DFT results

[DFT-PBEsol] Zr3NbC4 (space group Pm-3m, cubic): density = 7.023 g/cm³, mean distance to the nearest neighbour = 2.305 Å, lattice constant a = 4.611 Å, mean distance from Zr to its 6 nearest neighbours = 2.305 Å, mean distance from Nb to its 6 nearest neighbours = 2.305 Å
[DFT (LDA)] Cr3RhN (space group Pm-3m, cubic): density = 8.69 g/cm³, states at Fermi level = 1.45 per eV per atom
[r²SCAN, for the best-conducting or the mean polarisation] LuNi2In7 (space group I4/mmm, tetragonal): energy of the lowest plasmon for the best-conducting or the mean polarisation = 12.43 eV
[DFT-r2SCAN] SrLu2MgO5 (space group Cmcm, orthorhombic): volume = 13.1 Å³/atom